Computed values

SnSi5C6 in P3m1 by GFN1-xTB (tight binding) → volume of the conventional unit cell 139.2 Å³, number of formula units Z 1
Cu2Ni2TeO6 in C2/m by PBEsol → volume of the conventional unit cell 242.0 Å³, number of atoms in the cell 22
Rh7Au in Fm-3m by PBEsol → volume of the conventional unit cell 445.5 Å³, number of atoms in the cell 32
LaCu2GaGe in I4mm by PBEsol → volume of the conventional unit cell 177.3 Å³, number of formula units Z 2
B2NAs in P3m1 by MACE-MPA-0 (machine-learned potential) → volume of the conventional unit cell 40.29 Å³, number of formula units Z 1
Na4Sr2TiAs4 in Cc by HSE06 → volume of the conventional unit cell 1203 Å³, number of formula units Z 4
K6NbSbSe8 in R3 by PET-MAD-S 1.6 (machine-learned potential) → volume of the conventional unit cell (hexagonal axes) 1569 Å³, number of formula units Z 3, volume per atom 32.68 Å³
3R-LaCuO2 by PBEsol → volume of the conventional unit cell (hexagonal axes) 212.3 Å³, number of formula units Z 3
LaRhC2 in Amm2 by r²SCAN → volume of the conventional unit cell (8 atoms) 120.5 Å³
ScAl2GaN4 in R-3m by PBEsol → volume of the conventional unit cell (hexagonal axes) 223.4 Å³, number of formula units Z 3
NiIn3 in I4/mmm by r²SCAN → volume of the conventional unit cell 345.4 Å³, number of atoms in the cell 16, volume per atom 21.59 Å³
Pd2Au8Al in C2/m by EAM (force field) → volume of the conventional unit cell 364.1 Å³, number of atoms in the cell 22
AgAuS in Cmcm by HSEsol → volume of the conventional unit cell (12 atoms) 257.2 Å³, volume per atom 21.43 Å³
NaEu(C2O4)(SO3)·3H2O in P-1 by r2SCAN+rVV10 → volume of the conventional unit cell (42 atoms) 442.7 Å³, volume per atom 10.54 Å³
VSnSe4 in P2/m by BEEF-vdW → volume of the conventional unit cell 156.0 Å³, number of atoms in the cell 6
Pt4Si in P4/nmm by r²SCAN → volume of the conventional unit cell 153.9 Å³, number of formula units Z 2, volume per atom 15.39 Å³
Ga2NAs in P3m1 by PBEsol → volume of the conventional unit cell (Z = 2) 132.9 Å³, volume per atom 16.61 Å³
Nb7Pb in I4/mmm by MS2 → volume of the conventional unit cell (16 atoms) 299.4 Å³
Ca2ZnPAs in Cmc21 by MACE-MPA-0 (machine-learned potential) → volume of the conventional unit cell (20 atoms) 462.7 Å³
CuPt-ordered Ga2PAs in R3m by LDA → volume of the conventional unit cell (hexagonal axes, 12 atoms) 251.2 Å³
K4ZnAsP in R3m by PBEsol → volume of the conventional unit cell (hexagonal axes) 723.7 Å³, number of formula units Z 3
BaIrPtS2O4 in C2 by PBEsol (remark: doubtful) → volume of the conventional unit cell (Z = 2) 311.6 Å³, volume per atom 17.31 Å³
OsSb2O7 in Cmmm by r2SCAN+rVV10 → volume of the conventional unit cell 268.2 Å³, number of atoms in the cell 20, volume per atom 13.41 Å³
ferroelectric LiNbO3 in R3c by PBE → volume of the conventional unit cell (hexagonal axes) 326.8 Å³, number of atoms in the cell 30